Simulation summary

Q: What does HSE06 give for trigonal Li7MgMoO6F3 in P312?
A: The calculated minimum direct band gap is 4.32 eV.

Q: What does PBEsol give for cubic Ba2ClF3 in Pn-3m?
A: The highest Γ-point phonon frequency of the simulation cell is 264.4 cm⁻¹.

Task: estimate the HSE06 result for SrBi2Al2O7 in C2/m.
Answer: calculated minimum direct band gap 4.18 eV

Q: What does a learned potential, Reuss's bound at 300 K, on a structure that the potential relaxed and DFT didn't give for orthorhombic Li2CrO3 in Fddd?
A: The MLIP-predicted bulk modulus (Reuss average) at 300 K is 116.7 GPa.

Task: estimate the r²SCAN result for cubic Nb7MoC8 in Fm-3m.
Answer: heat of formation -0.54 eV/atom

Q: What does PBE+D3(BJ) give for an atomically thin sheet of hexagonal PbZnTe2 in P63mc (3 ML)?
A: The cleaving energy is 0.35 J m-2.

Task: estimate the r2SCAN+U result for rhombohedral TlFeF6 in R-3.
Answer: formation energy with respect to competing phases 25 meV per atom

Task: estimate the r2SCAN+rVV10 result for orthorhombic yttrium(III) iodide in Cmcm.
Answer: total magnetic moment per atom 0.00 μB per atom

Q: What does G0W0@r2SCAN give for CsGeBr2Cl in Cmcm (gap: G0W0, wavelength: 589, thickness: 500)?
A: The calculated target G0W0 bandgap for the scissors-shifted spectrum is 3.93 eV.

Q: What does r2SCAN+rVV10 give for tetragonal AgGaBr4 in I41/a?
A: The calculated VBM–CBM gap is 2.81 eV.

Task: estimate the an optimally tuned hybrid (PBE-based, with a spin-orbit correction) result for cubic Li3TaSe4 in P-43m.
Answer: offset of the lowest direct gap above the band gap, calculated with the optimally tuned hybrid 0.34 eV

Q: What does PBE give for MgZnSe2 in R-3m (+2% biaxial strain in the (0001) plane)?
A: The elastic strain energy is 6.377 meV per atom and the average of the two in-plane principal stresses (tension taken as positive) is 2.547 GPa.